Calculated properties

Task: estimate the derived from displacements and Berry phases for the dielectric response (r2SCAN) result for GdAgTe2 (space group P-421m).
Answer: lowest polar vibration 40 cm⁻¹

Task: estimate the derived from displacements and Berry phases for the dielectric response (r2SCAN+U) result for CuNiV4O12 (space group C2).
Answer: lowest polar vibration 122 cm⁻¹